compound & symmetry & case & theory & remark & result \\
\hline
CsC$_4$O$_2$N$_2$H$_3$S & C2/m & - & r2SCAN & - & highest phonon frequency 3214 cm-1; mean phonon frequency 883 cm-1; Debye temperature of the mean phonon frequency 1695 K; widest phonon gap 1366 cm-1; zero point energy 164.3 meV/atom; isochoric specific heat at 298 K 0.559 J/(g K) \\
SbScO$_3$ & R3m & - & r²SCAN+rVV10 & doubtful: it includes the strain energy of another functional's geometry & formation energy -2.66 eV per atom \\
Heusler InMnNi$_2$ & - & - & r2SCAN & elastically unstable & elastic constant (C11) 102 GPa; elastic constant (C12) 161 GPa; elastic constant (C44) 94.1 GPa \\
In$_3$CuCo$_4$ & P4/mmm & - & r2SCAN & - & magnetic moment 0.63 μB per atom \\
AlZnAgF$_6$ & P$\bar{3}$1c & 300 K & r2SCAN & - & median speed (heat carriers along the best direction) 1.5 km/s; median lifetime (heat carriers along the best direction) 3.5 ps \\
AlGa$_4$As$_2$P$_3$ & Imm2 & - & PBEsol & - & electron effective mass 0.32 electron masses \\
Cu3NbSe2S2 & Cmm2 & Mg on Cu's site, site 4c at 0.25 0.25 0.48, in the growth that favours it most & r²SCAN with HSE06 band edges & further charges may be stable & formation energy with Fermi level in mid gap 1.70 eV \\
In$_2$CuPd$_3$ & P4/mmm & - & r2SCAN & - & volume 16.0 Å³ per atom \\
V3MoAl2C2 & P63/mmc & - & r2SCAN & - & bulk modulus 191 GPa \\
Fe3CoPtNi7 & Pmmm & - & r2SCAN & doubtful: it includes the strain energy of another functional's geometry & formation energy -0.15 eV per atom \\
YMnSi & P4/nmm & - & r2SCAN & - & volume 19.3 Å³ per atom \\
Ga$_2$CuAsTe$_2$ & I$\bar{4}$m2 & vanadium incorporated on the Cu sublattice & r²SCAN+rVV10 with HSE06 band edges & further charges may be stable & unpaired electrons (charge +1) 3 \\
Rh$_6$HfSb & P4/mmm & - & r2SCAN & - & calculated band gap 0.00 eV \\
Y2Sc2BBr5 & C2/m & neutral Sc-on-Y antisite, 30-atom cell & r²SCAN+rVV10 & - & density of states within about 0.4 eV of the Fermi level 0.386 states/eV per atom \\
YMgNO & P4/mmm & - & MACE-MPA-0 (machine-learned potential) & - & shear modulus (Hill average) 114.3 GPa; Young's modulus (Hill average) 275.5 GPa; elastic constant C11 284.8 GPa; elastic constant C12 49.86 GPa; elastic constant C13 91.75 GPa; elastic constant C33 394.1 GPa \\
Mn$_2$SiS$_4$ & Pnma & - & PBEsol & - & calculated least direct gap 0.23 eV \\
Al$_4$Rh$_5$Mn & P4/mmm & - & r2SCAN & - & field gradient Vzz (Mn) 0.72 ×10²¹ V/m²; field gradient's asymmetry (Mn) 0.00; quadrupole coupling size (Mn) 5.71 MHz; highest NQR line (Mn) 1.71 MHz \\
RuAgF$_7$ & P2$_1$/c & 99Ru Mössbauer resonance & r2SCAN & - & isomer shift against Ru metal (Ru) 0.06 mm/s; quadrupole coupling (Ru) -0.30 mm/s; field gradient Vzz (Ru) -3.82 ×10²¹ V/m²; field gradient's asymmetry (Ru) 0.24 \\
Pd$_8$Ge$_2$Se & C2/m & - & r2SCAN & - & elastic constant (C11) 165 GPa; elastic constant (C12) 127 GPa; elastic constant (C13) 119 GPa; elastic constant (C22) 210 GPa; elastic constant (C23) 156 GPa; elastic constant (C33) 176 GPa \\
Fm-3m AgBr(100) on Pm-3m CsHgF3(100) & - & - & r²SCAN+rVV10 with HSE06 band edges & - & valence offset (film less substrate) 0.90 eV; conduction offset (film less substrate) 0.51 eV \\
Cs2CuFe3F12 & P-1 & - & r²SCAN+U shifted to the HSE06 gap & - & refractive index at long wavelengths 1.62; electronic permittivity 2.61; refractive index at 589 nm 1.64; birefringence at long wavelengths 0.093; birefringence at 589 nm 0.089; onset of direct absorption at 1 per μm 1.23 eV \\
Hg$_2$O$_2$HBr & Cmmm & - & r2SCAN & - & energy above hull 45 meV/atom; cohesive energy 2.28 eV/atom; density 7.34 g/cm³; formation energy with spin-orbit coupling -0.565 eV/atom \\
MoNbBaKO$_6$ & I4$_1$22 & j: 0.1, double counting: following, bands: r2scan, kelvin: 600 & r²SCAN+DMFT at 600 K with J = 0.1 eV, paramagnetic & - & paramagnet's gap by DMFT 0.0 eV; mass enhancement by DMFT 1.42; electronic heat capacity coefficient γ by DMFT, per formula unit 18.0 mJ/(mol K²); paramagnet's largest lasting local moment along one axis by DMFT 0.41 μB; largest instantaneous local moment along one axis by DMFT 1.59 μB \\
Bi2O2Te & I4/mmm & -1.6% biaxial strain in the (001) plane & r2SCAN & - & strain normal to the (001) plane 1.425 % \\
brownmillerite barium indate(010) surface & - & - & r2SCAN & - & surface energy 1.01 J/m² \\
BiNS2F6 & Cmmm & +2.25% shear strain between [100] and [010] & HSE06+D3 & - & calculated band gap 3.06 eV \\
SnNb$_2$Ta & P4$_2$/mmc & - & PBEsol + spin-orbit coupling & - & plasma energy (a) 3.2 eV; plasma energy (c) 3.3 eV \\
In$_3$CoY$_4$ & P4/mmm & - & r2SCAN & - & field gradient Vzz (Co) 2.85 ×10²¹ V/m²; field gradient's asymmetry (Co) 0.00; quadrupole coupling size (Co) 29.0 MHz; highest NQR line (Co) 6.21 MHz \\
CdAg$_2$SiS$_2$Se$_2$ & C2 & - & TASK & - & onset of strong absorption (10 per μm) 3.469 eV; reflectance at 589 nm 18.38 %; refractive index at 589 nm 2.501; extinction coefficient at 589 nm 0.024; refractive index at 193 nm 2.094; extinction coefficient at 193 nm 1.310 \\
TiVO3 & R-3 & (0001) surface, ending in V over 3 O & r²SCAN+U & - & outer atoms move out from slab middle (V) -0.46 Å \\
Ti3InN & C2/m & - & r2SCAN & - & elastic constant (C11) 268 GPa; elastic constant (C12) 81.1 GPa; elastic constant (C13) 72.6 GPa; elastic constant (C22) 272 GPa; elastic constant (C23) 123 GPa; elastic constant (C33) 198 GPa \\
Pt$_4$Pd$_3$Ge & I4/mmm & - & r2SCAN & - & interband ε2 (3 eV) 14; interband ε2 (5 eV) 6.0 \\